DFT (r2SCAN) predicts that Ba2PtGaAl2 (P4mm) has an absorption of a small sphere in water (400 to 700 nm) of 20 μm²/μm³ and an absorption of a small sphere in water (700 to 1350 nm) of 4.7 μm²/μm³. DFT (r2SCAN) predicts that DyPtAs (P63/mmc) has a field gradient Vzz (As) of -9.70 ×10²¹ V/m², a field gradient's asymmetry (As) of 0.00, a quadrupole coupling size (As) of 72.9 MHz and a highest NQR line (As) of 36.5 MHz. hybrid DFT (HSE06) gives interstitial tantalum (Ta_{i}) in ZnTa2O6 (Pbcn) (remark: further charges may be stable) a transition level above valence band (0/-1) of 4.47 eV and a transition level below conduction band (0/-1) of 0.18 eV. r2SCAN+rVV10 gives Im-3m Cr(100)/P6_3/mmc K3P(0001) a shortest distance across of 3.43 Å and an interface dipole of 1.76 eV. r2SCAN+rVV10 with HSE06 band edges predicts that an antimony vacancy (V_{Sb}) in GaAlSb2 (I-42d) (in the growth that favours it most) has a formation energy with Fermi level at valence band top (charge +2) of 3.16 eV, a formation energy with Fermi level at valence band top (charge +1) of 2.54 eV, a formation energy with Fermi level at valence band top (charge 0) of 3.16 eV, a formation energy with Fermi level at valence band top (charge -1) of 3.57 eV, a formation energy with Fermi level at valence band top (charge -2) of 4.43 eV and a formation energy with Fermi level at valence band top (charge -3) of 4.95 eV. r2SCAN+rVV10 predicts that Ba4BiTe3 (Pm-3m) has a magnetisation of 0.032 T and a spin polarisation at Fermi level of -67 %. r2SCAN+rVV10 predicts that In3TeSe3 (R-3) has a field gradient Vzz (In) of 4.60 ×10²¹ V/m², a field gradient's asymmetry (In) of 0.77, a quadrupole coupling size (In) of 85.9 MHz, a highest NQR line (In) of 13.6 MHz, a field gradient Vzz (Te) of -4.03 ×10²¹ V/m² and a field gradient's asymmetry (Te) of 0.00. r2SCAN+rVV10 gives La3CuGeSe7 (P6_3) (at 600 K) a median free path (heat carriers) of 20 nm, a median speed (heat carriers) of 2.1 km/s and a median lifetime (heat carriers) of 9.8 ps. DFT (r2SCAN) gives YAgCr2O8 (I-4m2) (at 300 K) a lattice thermal conductivity of 2.1 W/(m K), an isotopically pure lattice thermal conductivity of 2.1 W/(m K), a lattice thermal conductivity in 100 nm grains of 1.9 W/(m K), a lattice thermal diffusivity of 0.91 mm²/s, an isochoric heat capacity of 2.32 MJ/(m³ K) and a heat capacity weighted anharmonic linewidth percent of frequency of 5.0. DFT (r2SCAN) gives Sr2ZnN2 (I4/mmm) an electron Frohlich coupling of 1.33, an electron polaron binding of 61 meV, an electron polaron mass of 0.48 m_e, a hole Frohlich coupling of 2.16, a hole polaron binding of 104 meV and a hole polaron mass of 2.1 m_e. hybrid DFT (HSE06) gives C8H32B6CrO2 (P21/c) (at 4.5 GPa) (remark: not the ground state; doubtful: the run may have ended in a false, metastable or unconverged electronic or spin state) a mean electron mass of 5.01 m_e. r2SCAN+rVV10 predicts that CsZnNpS3 (Cmcm) has an electron density of states mass of 0.49 m_e, an effective density of conduction states at 300 K of 8.6e+18 per cm³, a distance to the next conduction band of its spin of 0.23 eV, a distance to the conduction bottom of the other spin of 0.25 eV, a hole mass of 1.0 m_e and a hole density of states mass of 3.1 m_e. hybrid DFT (HSE06) gives C15H20O4S (P-1) a calculated band gap of 4.7 eV. optB88-vdW predicts that C7H4BrNS (P2_1) (at 3 GPa) has a mean electron mass of 1.72 m_e. DFT (r2SCAN) predicts that LiPaGeS4 (Imma) has a volume of 24 Å³/atom. hybrid DFT (HSE06) gives Rb3TiOF5 (I4mm) a calculated least direct gap of 6.23 eV and a calculated band gap with spin-orbit coupling of 6.22 eV. r2SCAN+rVV10 gives Cd4Te3S (Pmm2) a hole mass (along a) of 0.18 m_e and a hole mass (along c) of 0.86 m_e. DFT (r2SCAN) predicts that Sc2S3 (C2/c) has a vibrational free energy (50 K) of 42 meV/atom, a vibrational free energy (100 K) of 40 meV/atom, a vibrational free energy (200 K) of 27 meV/atom, a vibrational free energy (298 K) of 5 meV/atom, a vibrational free energy (600 K) of -106 meV/atom and a vibrational free energy (1000 K) of -311 meV/atom. r2SCAN+U+rVV10 predicts that PaTiBr6 (C2/m) has a hole mass (along [101]) of 23 m_e. RS-DDH gives ZnY2O4 (Cmcm) a calculated smallest direct gap of 5.068 eV. DFT (PBEsol) predicts that LaY2IrO7 (Cmcm) has a volume of 13 Å³/atom. r2SCAN+rVV10 predicts that NiBi2 (Pnma) has a unscreened plasma energy of free electrons of 4.00 eV, a least unscreened plasma energy over polarisations of 3.03 eV, a lowest plasmon of 15.63 eV, a plasmonic quality −ε1/ε2 at 633 nm of 0.15, a sunlight absorbed by an opaque piece of 36 % and a daylight through a 10 nm film of 17 %. HSEsol predicts that Na2VI3F (Immm) has a calculated band gap of 2.3 eV. r2SCAN and HSE06 predicts that Gd4Zr3O12 (P1) (remark: signs depend on the cell's orientation) has a piezoelectric stress coefficient (e21) of 0.13 C/m², a piezoelectric stress coefficient (e22) of 0.45 C/m², a piezoelectric stress coefficient (e23) of 0.83 C/m², a piezoelectric stress coefficient (e24) of -0.35 C/m², a piezoelectric stress coefficient (e25) of -0.28 C/m² and a piezoelectric stress coefficient (e26) of -0.25 C/m². r2SCAN+rVV10 with HSE06 band edges predicts that Fm-3m SrF2(111) with a P-3m1 La2O3(0001) overlayer has a valence offset (film less substrate) of 3.01 eV and a conduction offset (film less substrate) of -0.782 eV. DFT (PBEsol) gives K3BO3 (P63/m) (on the lattice of Tl3BO3) (remark: without LO-TO splitting) a top optical phonon of 1274 cm-1. DFT (r2SCAN) gives InTa3O9 (Pnma) an energy above hull of 91 meV/atom, a cohesive energy of 6.78 eV/atom, a density of 9.02 g/cm³ and a formation energy with spin-orbit coupling of -2.783 eV/atom. PBEsol+U gives NdCuGa3 (I4mm) a net moment of 0.6 μB/atom. HSE12s predicts that Si4C (I4_1/amd) has a density of states within about 0.2 eV of the Fermi level of 0.042 states/eV per atom. r2SCAN+U gives SrNiCo2F8 (P2/m) a distance to the next valence band of its spin of 0.00 eV. DFT (r2SCAN) predicts that Zn5Ga12Al2 (C2/m) has a resistivity times mean free path along worst axis of 19.1 ×10⁻¹⁶ Ω m². hybrid DFT (HSE06) predicts that the (100) face of xenotime YPO4 (I4_1/amd) (outermost layer O, subsurface YPO2, from the bulk band edges) has a surface ionization energy of 8.8 eV.